Calculated properties

crystal	symmetry	case	functional	result
MgIn2SiSn2	Ibam	-	PBEsol	min. optical phonon freq. at Γ (imag. as negative) 14.20 1/cm
ordered In2Se1.75S1.25	Imm2	-	HSE06	calculated energy gap 1.5 eV
ZnO	P6_3mc	calculated at 300 K	r2SCAN	upper cut-off frequency enclosing 50% of the integrated spectral thermal conductivity κ(ω) for 100 nm grains 106 1/cm; upper cut-off frequency enclosing 90% of the integrated spectral thermal conductivity κ(ω) for 100 nm grains 204 1/cm
Pr2Mn3Cu9As7	P-6	-	r2SCAN	11 component of the elastic stiffness tensor in Voigt notation 165 GPa; 12 component of the elastic stiffness tensor in Voigt notation 72.5 GPa; 13 component of the elastic stiffness tensor in Voigt notation 66.9 GPa; 33 component of the elastic stiffness tensor in Voigt notation 182 GPa; 44 component of the elastic stiffness tensor in Voigt notation 39.2 GPa